Calculated properties

crystal, space group, theory, result
CIn2Y6, "Fm-3m, no. 225", r2SCAN, Y 4d PDOS per atom integrated over occupied states 2.0; band center ε_4d − E_F of occupied Y states -1.78 eV; In 5s PDOS per atom integrated over occupied states 1.2; band center ε_5s − E_F of occupied In states -5.77 eV; In 5p PDOS per atom integrated over occupied states 2.6; band center ε_5p − E_F of occupied In states -1.72 eV
As3BaZn3, "Pm-3n, no. 223", r2SCAN, C11 64.7 GPa; C12 56.1 GPa; C44 12.7 GPa
Ca4SiP4, P42/nmc, r2SCAN, pressure coefficient of the band gap dE_g/dP -31.4 meV/GPa; calculated slope of E_g versus the natural logarithm of volume 1.87 eV; calculated volume deformation potential of the minimum direct band gap 1.91 eV; bulk modulus (K) 59.5 GPa
AuBPt2, "R-3m, no. 166", r2SCAN, unscreened free-electron (Drude) plasma energy 4.47 eV; unscreened plasma energy (minimum over polarisation directions) 3.28 eV; ħω of the lowest plasmon 20.76 eV; −ε_1/ε_2 at 633 nm 0.10; solar absorptance α_s (opaque) 43 %; daylight transmittance of a 10 nm film 25 %